Simulation summary

formula; space group; method; cell volume (hexagonal axes) [Å³]; number of formula units Z
Mg2Cd3S5; R-3m; r2SCAN+D4; 571.1; 3